First-principles data

According to r2SCAN+U, LaCoO3 (lanthanum cobaltate) in #15 has a cell volume V (20 atoms) of 237.4 Å³.
According to r2SCAN, V17Si40 in #1 has a unit cell volume of 741.6 Å³ and a number of formula units Z of 1.
At the PET-OMat-S+D3(BJ) (machine-learned potential) level, 2H-WSSe shows a unit cell volume of 112.4 Å³ and a number of formula units Z of 2.
At the PBEsol level, PdAlCl6 in #2 shows a unit cell volume of 163.5 Å³, a number of atoms in the cell of 8 and a volume per atom of 20.43 Å³.
At the PBEsol level, Ba2SrIrO6 in C2/m shows a volume of the conventional unit cell (20 atoms) of 309.0 Å³.
At the rev-vdW-DF2 level, WS3 in Pm-3m shows a volume of the conventional unit cell of 101.6 Å³, a number of formula units Z of 1 and a volume per atom of 25.40 Å³.
At the PBEsol level, Re3MoO12 in #123 shows a unit cell volume of 214.6 Å³ and a number of atoms in the cell of 16.
According to r2SCAN, Ca2AgGe2 in #127 has a unit cell volume of 229.8 Å³ and a number of formula units Z of 2.
According to r2SCAN, Ba3Ni2O5 in #65 has a unit cell volume (20 atoms) of 320.9 Å³ and a volume per atom of 16.05 Å³.
According to PBEsol, BaGe6 in #63 has a unit cell volume of 653.9 Å³ and a number of formula units Z of 4.
According to r2SCAN, La2HfN2O2 in #187 has a cell volume (Z = 1) of 112.4 Å³.
According to r2SCAN+rVV10, PrVO4 in P21/c has a cell volume (Z = 4) of 322.8 Å³.
According to HSE06+D3, KGeF3 in #11 has a cell volume (Z = 2) of 179.4 Å³.
According to MACE-MPA-0 (machine-learned potential), Li2TaBiN4 in #12 has a unit cell volume of 190.8 Å³ and a number of atoms in the cell of 16.
At the HSE12 level, RbKCd2As2 in #12 shows a volume of the unit cell of 376.7 Å³ and a number of atoms in the cell of 12.
At the PBEsol level, BaCa8AsP5 in #1 shows a unit-cell volume of 411.3 Å³, a number of atoms in the cell of 15 and a volume per atom of 27.42 Å³.